First-principles data

## LiCaAuSn (F-43m)
PBEsol with the coupling to phonons results
Sommerfeld coefficient γ: 1.48 mJ/(mol K²)

## Pb1 Pd1 Te1 (P213)
PBEsol with the coupling to phonons results
Sommerfeld coefficient γ: 2.89 mJ/(mol K²)

## Ge3 Pt2 Zn1 (P-4m2)
PBEsol with the coupling to phonons results
Sommerfeld coefficient γ: 5.90 mJ/(mol K²)

## Hf2 P1 S1 (P-6m2)
PBEsol with the coupling to phonons results
Sommerfeld coefficient γ: 10.51 mJ/(mol K²)

## YCu3Ga2 (Cmmm)
PBEsol with the coupling to phonons results
Sommerfeld coefficient γ: 6.87 mJ/(mol K²)

## SrAu2GaSi (P4/nmm)
PBEsol with the coupling to phonons results
Sommerfeld coefficient γ: 7.80 mJ/(mol K²)

## MgZn2-type KPb2
PBEsol with the coupling to phonons results
Sommerfeld coefficient γ: 4.48 mJ/(mol K²)

## B2 CuBe
PBEsol with the coupling to phonons results
Sommerfeld coefficient γ: 1.52 mJ/(mol K²)

## La3 Lu1 (I4/mmm)
PBEsol with the coupling to phonons results
Sommerfeld coefficient γ: 33.54 mJ/(mol K²)

## Bi1 Nb6 Ta1 (Pm-3)
PBEsol with the coupling to phonons results
Sommerfeld coefficient γ: 11.39 mJ/(mol K²)

## Ti6CO2 (P-31m)
PBEsol with the coupling to phonons results
Sommerfeld coefficient γ: 34.60 mJ/(mol K²)

## Ag2Pb3Bi (Fmm2)
PBEsol with the coupling to phonons results
Sommerfeld coefficient γ: 10.56 mJ/(mol K²)

## Au2 Sr1 (Imma)
PBEsol with the coupling to phonons results
Sommerfeld coefficient γ: 2.64 mJ/(mol K²)

## As1 Li1 Ru1 (P4/nmm)
PBEsol with the coupling to phonons results
Sommerfeld coefficient γ: 2.85 mJ/(mol K²)

## Cu2 Sr1 (P6/mmm)
PBEsol with the coupling to phonons results
Sommerfeld coefficient γ: 3.14 mJ/(mol K²)

## Al1 Be1 Ru2 (Fm-3m)
PBEsol with the coupling to phonons results
Sommerfeld coefficient γ: 18.08 mJ/(mol K²)

## Ca1 P1 Pt3 (P4mm)
PBEsol with the coupling to phonons results
Sommerfeld coefficient γ: 10.32 mJ/(mol K²)

## Pb2 Pt1 (Pa-3)
PBEsol with the coupling to phonons results
Sommerfeld coefficient γ: 6.70 mJ/(mol K²)

## Ac3Sn (Pm-3m)
PBEsol with the coupling to phonons results
Sommerfeld coefficient γ: 19.46 mJ/(mol K²)

## B3 Be1 Zr2 (Pmm2)
PBEsol with the coupling to phonons results
Sommerfeld coefficient γ: 5.02 mJ/(mol K²)

## RaAu (Fm-3m)
PBEsol with the coupling to phonons results
Sommerfeld coefficient γ: 3.16 mJ/(mol K²)

## P1 Pd1 Zr4 (P4/mcc)
PBEsol with the coupling to phonons results
Sommerfeld coefficient γ: 19.37 mJ/(mol K²)

## Ac1 Bi1 Sb1 Th1 (R3m)
PBEsol with the coupling to phonons results
Sommerfeld coefficient γ: 6.16 mJ/(mol K²)

## Nb1 Ta2 (Cmme)
PBEsol with the coupling to phonons results
Sommerfeld coefficient γ: 19.17 mJ/(mol K²)

## La1 Pt1 Si1 (P-6m2)
PBEsol with the coupling to phonons results
Sommerfeld coefficient γ: 12.44 mJ/(mol K²)

## Li1 Mg1 Pt1 Si1 (F-43m)
PBEsol with the coupling to phonons results
Sommerfeld coefficient γ: 4.08 mJ/(mol K²)

## H1 Pd1 (P63mc)
PBEsol with the coupling to phonons results
Sommerfeld coefficient γ: 1.87 mJ/(mol K²)

## AcAu2 (P6/mmm)
PBEsol with the coupling to phonons results
Sommerfeld coefficient γ: 5.64 mJ/(mol K²)

## Ga1 Rh2 Zr1 (I4/mmm)
PBEsol with the coupling to phonons results
Sommerfeld coefficient γ: 3.14 mJ/(mol K²)

## Y4GaGe3 (Pmm2)
PBEsol with the coupling to phonons results
Sommerfeld coefficient γ: 13.61 mJ/(mol K²)

## Al1 Ir2 Mg1 (Fm-3m)
PBEsol with the coupling to phonons results
Sommerfeld coefficient γ: 2.52 mJ/(mol K²)

## Ag2 Ba1 (P6/mmm)
PBEsol with the coupling to phonons results
Sommerfeld coefficient γ: 3.00 mJ/(mol K²)